First-principles data

## NaBaHgSb [#216]
PET-OMAD-S (machine-learned potential) results
lowest optical phonon at the zone centre (negative if imaginary): 48.14 cm⁻¹
mean lattice thermal conductivity at 300 K: 0.434 W/(m K)
mean lattice thermal conductivity at 300 K with a single isotope of each element: 0.435 W/(m K)

## NaAuUSe3 [#63]
r2SCAN+rVV10 shifted to the HSE06 gap results
calculated onset above band gap: 0.25 eV
direct absorption at 589 nm: 6.0 per μm
efficiency of an ideal solar cell 0.5 μm thick by direct absorption: 20.2 %

## Ni8PdAuSn2 [#2], at 2.5 gigapascals
DFT-PBEsol results
volume: 12.5 Å³ per atom

## C6H20FeN14O8 [#2]
r2SCAN+rVV10 results
gap slope with pressure: -6.3 meV/GPa
calculated gap slope with log volume: 0.11 eV
calculated least direct gap slope with log volume: 0.01 eV
log moment slope with log volume: -0.07
hydrostatic bulk modulus: 18.1 GPa

## MgZn2S2Se [#119]
DFT-PBEsol results
formation energy: -0.95 eV per atom

## Ag3Hg2In3Te8 [P-4]
r2SCAN+rVV10 results
calculated least direct gap: 0.27 eV

## MgHf2Ru5B2 [P4/mbm]
DFT-r2SCAN results
states at the Fermi level per eV per atom of its element (Hf 5d): 0.58
states at the Fermi level per eV per atom of its element (Ru 4d): 1.10
states at the Fermi level per eV per atom of its element (B 2p): 0.16

## beta-MoSi2, holes
HSE06 with spin–orbit coupling results
Seebeck coefficient at 300 K (doping 1e+18 per cm³): 497 μV/K
Seebeck coefficient at 300 K (doping 1e+19 per cm³): 302 μV/K
Seebeck coefficient at 300 K (doping 1e+20 per cm³): 127 μV/K
Seebeck coefficient at 300 K (doping 1e+21 per cm³): 36 μV/K